Simulation summary

According to MACE-MPA-0+D3(BJ) (machine-learned potential), MoSSe [Cm] has a cell volume (Z = 4) of 226.4 Å³.